Computed values

RbKFe2P2 (P4mm) | r2SCAN+rVV10 | layer spacing in the crystal: 11.01 Å | shortest contact between layers: 5.40 Å